DFT results

Cs2NiO2 (space group I4/mmm) by HSE06 hybrid DFT -> conventional cell volume 269.1 Å³, number of atoms in the cell 10
SrPd2Ge2 (space group I4/mmm) by r2SCAN meta-GGA -> conventional cell volume 199.0 Å³, number of atoms in the cell 10
SrCaF4 (space group I4_1/amd) by PET-MAD-S 1.6 (machine-learned potential) -> conventional cell volume 356.1 Å³, number of formula units Z 4
Ni3ZnSi2 (space group P1) by r2SCAN meta-GGA -> conventional cell volume (24 atoms) 270.7 Å³
TiSnF6 (space group C2) by r2SCAN meta-GGA -> conventional cell volume 709.4 Å³, number of formula units Z 6
Ba3PbTa2O9 (space group P-3m1) by DFT (PBEsol) -> conventional cell volume (15 atoms) 235.2 Å³, volume per atom 15.68 Å³
Co8Cu (space group I4/mmm) by PET-OMat-S (machine-learned potential) -> conventional cell volume 196.9 Å³, number of atoms in the cell 18
Ba3Pt2Au (space group Cmmm) by r2SCAN meta-GGA -> conventional cell volume (12 atoms) 348.1 Å³
vulcanite copper monotelluride (space group Pmmn) by r2SCAN meta-GGA -> conventional cell volume 96.56 Å³, number of formula units Z 2
AuP2I (space group Pmma) by PET-OMat-S (machine-learned potential) -> conventional cell volume (8 atoms) 202.0 Å³
K2CoMnS4 (space group F222) by r2SCAN meta-GGA -> conventional cell volume (Z = 8) 1570 Å³
Ni2CoS4 (space group Imma) by r2SCAN meta-GGA -> conventional cell volume 407.4 Å³, number of atoms in the cell 28